Q: What does WC give for the (100) surface of RuRh8 (space group I4/mmm) (16.0 Å film) (remark: doubtful: it includes the strain energy of another functional's geometry)?
A: The surface formation energy is 3.0 J/m^2.

Q: What does r2SCAN give for the (110) surface of Zn4SeS3 (space group P-43m)?
A: The surface formation energy is 0.5 J/m^2.